With revTPSS, we obtain for rock-salt magnesium sulphide a conventional cell volume of 141.5 Å³ and a number of atoms in the cell of 8.

With r²SCAN, we obtain for Mn24Al5 (I-43m, no. 217) a volume of the unit cell (58 atoms) of 784.7 Å³ and a volume per atom of 13.53 Å³.

Calculations on KV2F7 (Imma, no. 74) with r2SCAN+U+rVV10 yield a volume of the conventional unit cell (40 atoms) of 582.4 Å³.

Calculations on zinc gallium telluride (P-42m, no. 111) with r²SCAN yield a cell volume (7 atoms) of 214.1 Å³.

With r²SCAN, we obtain for CoNiIr3In2 (P1) a unit cell volume of 1038 Å³ and a number of atoms in the cell of 63.

Calculations on KScTeSe (R3m) with r2SCAN+rVV10 yield a volume of the unit cell (hexagonal axes) of 344.9 Å³ and a number of formula units Z of 3.

Calculations on LuCuSeS (P3m1, no. 156) with r²SCAN yield a cell volume V of 83.88 Å³ and a number of formula units Z of 1.

Calculations on CaCuO3 (Pm-3m) with r²SCAN yield a cell volume (5 atoms) of 52.65 Å³.

Calculations on WPt (Pmma) with SevenNet-l3i5 (machine-learned potential) yield a unit cell volume (4 atoms) of 62.22 Å³.

Calculations on Fe2PtAu3Ir2 (Pmmm, no. 47) with MACE-MPA-0 (machine-learned potential) yield a unit-cell volume (Z = 1) of 123.2 Å³ and a volume per atom of 15.40 Å³.

With r2SCAN+rVV10, we obtain for GeAsSe (Pnna, no. 52) a conventional cell volume (24 atoms) of 617.0 Å³.

With GGA-PBEsol, we obtain for ZrGePbO6 (P2, no. 3) a conventional cell volume (Z = 1) of 199.8 Å³ and a volume per atom of 22.20 Å³.

With GGA-PBE, we obtain for HgSbS2Cl (Pnma, no. 62) a volume of the unit cell of 508.6 Å³ and a number of atoms in the cell of 20.

With r2SCAN+rVV10, we obtain for Li2MgGeSe4 (Pmn21, no. 31) a unit cell volume of 382.2 Å³, a number of formula units Z of 2 and a volume per atom of 23.89 Å³.

Calculations on ordered Sn0.2Si0.8 (C2, no. 5) with GFN1-xTB (tight binding) yield a unit cell volume of 470.8 Å³ and a number of atoms in the cell of 20.

With HSE, we obtain for TiGe2O6 (C2/c, no. 15) a unit-cell volume (Z = 4) of 463.7 Å³.